We ran hybrid DFT (HSE06) on a neutral missing Sn atom (VSn) (next to 2 Ge, 1 Si and 1 Sn) in orthorhombic ordered Sn0.375Si0.125Ge0.5 (Amm2, orthorhombic) (relative to the pure elements, supercell of 32 atoms) (remark: doubtful: it includes the strain energy of another functional's geometry) and found that its formation energy is 2.31 eV.
We ran hybrid DFT (HSE06) on a neutral Nb-on-Ta antisite (NbTa) in monoclinic Nb4Si3Ta (C2/c, monoclinic) (relative to the pure elements, supercell of 32 atoms) (remark: doubtful: it includes the strain energy of another functional's geometry) and found that its formation energy is -0.13 eV.
When a neutral missing O atom (VO) in cubic OY3Zr (Pm-3m, cubic) (relative to the pure elements, supercell of 40 atoms) is calculated with DFT (r2SCAN), the formation energy is 6.26 eV.
When a neutral Ge-on-Ni antisite (GeNi) (site 2 of 3) in tetragonal Ge3Ni4SnY2 (P-4m2, tetragonal) (relative to the pure elements, supercell of 30 atoms) is calculated with DFT (PBEsol) (remark: doubtful), the formation energy is 0.84 eV.